First-principles data

* rhombohedral YIn2GaO6 (#146): DFT (r2SCAN) unit-cell volume (hexagonal axes) 367.3 Å³, number of atoms in the cell 30
* monoclinic Mo2S3 (#11): r2SCAN+rVV10 volume of the conventional unit cell (Z = 2) 164.7 Å³
* tetragonal RhPt2Cu4Ni (#139): DFT (PBEsol) unit-cell volume 200.3 Å³, number of formula units Z 2
* orthorhombic V4Pd (#69): SevenNet-l3i5 (machine-learned potential) unit cell volume (Z = 4) 277.0 Å³